Computed values

With r2SCAN with HSE06 band edges, we obtain for a crystalline NbTiN₂ gate electrode on amorphous zirconia, with 4.5 interfacial O atoms per nm² (remark: a learned potential made the glass; doubtful) a p-type Schottky barrier height of 3.357 eV.

With HSE06, we obtain for the O_N-Hᵢ complex in wurtzite aluminum nitride (remark: shallow levels aren't counted) a maximum stable charge of 2 e and a lowest stable q of 0 e.

Calculations on Ca₂PtGeSi₂ (space group Fmmm) with r2SCAN yield a ρλ product along the least favorable axis of 47.5 ×10⁻¹⁶ Ω m².

Calculations on the (110) surface of Cu2In2SeS3 (space group C2) (ending in S over In, from the bulk band edges) with HSE06 yield a surface electron affinity of 4.80 eV.

Calculations on TcICl₃ (space group Cc) with r2SCAN+rVV10 yield a convex hull distance ΔE_hull of 10 meV atom⁻¹, a cohesive energy of the solid of 3.23 eV atom⁻¹, a crystal density of 3.91 g/cm3 and a formation energy E_f calculated with spin–orbit coupling (SOC) of -0.823 eV atom⁻¹.

Calculations on holes in HgCd3Te4 (space group I-42m) with r2SCAN+SOC (remark: The undoped crystal's own electrons and holes change the coefficient by 10 μV/K or more up to 10¹⁸ per cm³ at 600 K and up to 10¹⁹ at 900 K, and the second set's often at heavier doping and lower temperature too. Those values hang on the gap, and on giving electrons and holes the same relaxation time. r2SCAN usually makes a gap too narrow. HSE06 gives these bands a gap of 0.87 eV) yield a maximum PF/τ at room temperature of 5.4 ×10¹⁰ W/(m K² s), a maximum PF/τ at 600 K of 15 ×10¹⁰ W/(m K² s) and a maximum PF/τ at 900 K of 30 ×10¹⁰ W/(m K² s).

With DD-r2SCANH, we obtain for NaRb₂TlF₆ (space group R3̄) ((0001) in-plane biaxial strain of -2.25%, no out-of-plane cell relaxation) a calculated band gap of 9.03 eV.

With SOGGA, we obtain for PdPt5NiSn (space group Pmmm) an E_form of -0.21 eV atom⁻¹.

With r2SCAN+rVV10 with HSE06 band edges, we obtain for As_Se in Ba₂TeSe₂ (space group I4/mmm) (at the allowed chemical potentials that minimize its formation energy) a formation energy in the +1 charge state with the Fermi level at the valence band maximum of 1.54 eV, a formation energy in the 0 charge state with the Fermi level at the valence band maximum of 1.78 eV and a formation energy in the -1 charge state with the Fermi level at the valence band maximum of 2.61 eV.

With r2SCAN+rVV10, we obtain for Na₃TaSe₂S₂ (space group Fmm2) an EFG Vzz (Ta) of -4.52 ×10²¹ V/m², an EFG asymmetry parameter η at the Ta site of 0.96, a magnitude of CQ(Ta) of 346 MHz, a highest Ta NQR frequency of 66.8 MHz, an EFG Vzz (Se) of -3.47 ×10²¹ V/m² and an EFG asymmetry parameter η at the Se site of 0.42.

With r2SCAN, we obtain for ScCoP (space group Pnma) a Fermi-level DOS projected onto Sc 3d orbitals (per eV per Sc atom) of 0.31, a Fermi-level DOS projected onto Co 3d orbitals (per eV per Co atom) of 0.45 and a Fermi-level DOS projected onto P 3p orbitals (per eV per P atom) of 0.10.

Calculations on SrCo₂P₄ (space group I4/mmm) with r2SCAN yield a nearest-neighbour bond length d(Co–P) of 2.16 Å and a nearest-neighbour bond length d(Sr–P) of 3.11 Å.